Within GGA-PBEsol, orthorhombic Ga2AlAs3 [C222] (remark: doubtful) is found to have a ⟨ε∞⟩ of 12.22, a Tr(κL)/3 at 300 K of 26.70 W/m-K, an average κL at 300 K (isotopically pure) of 27.01 W/m-K and a static refractive index n(0) averaged over directions of 3.496.

tetragonal Sr2Ca2As2O [I4/mmm] was studied in r2SCAN+rVV10, where its axial strain εa (%) at a volume strain of 1% equals 0.31 and its axial strain εc (%) at a volume strain of 1% equals 0.38.